Computed values

Calculations on Zr4SiSb2 [I4/mcm] with GGA-PBE yield a magnetic moment of 0.00 μB per formula unit.

Calculations on Ba2V2Se5 [Cmcm] with r2SCAN meta-GGA (remark: the magnetic order is undecided) yield a magnetic moment of 4.00 μB per formula unit.